Calculated properties

We ran r²SCAN on SrIr2Ga2 (space group P4/nmm) and found that its average atomic basin volume of strontium from Bader analysis is 17.2 Å3, its average atomic basin volume of iridium from Bader analysis is 24.8 Å3 and its average atomic basin volume of gallium from Bader analysis is 14.1 Å3. We ran r²SCAN on tetragonal Ca2Mn3CuGe4 (space group P-4m2) and found that its average atomic basin volume of calcium from Bader analysis is 13.9 Å3, its average atomic basin volume of manganese from Bader analysis is 14.8 Å3, its average atomic basin volume of copper from Bader analysis is 15.9 Å3 and its average atomic basin volume of germanium from Bader analysis is 24.3 Å3. When trigonal Bi2In2Te5 (space group P-3m1) is calculated with r2SCAN+rVV10, the average atomic basin volume of bismuth from Bader analysis is 28.3 Å3, the average atomic basin volume of indium from Bader analysis is 22.9 Å3 and the average atomic basin volume of tellurium from Bader analysis is 38.0 Å3. When AlNb3(AsO4)6 (space group R3) is calculated with r²SCAN, the average atomic basin volume of aluminum from Bader analysis is 3.2 Å3, the average atomic basin volume of niobium from Bader analysis is 8.8 Å3, the average atomic basin volume of arsenic from Bader analysis is 7.7 Å3 and the average atomic basin volume of oxygen from Bader analysis is 16.5 Å3.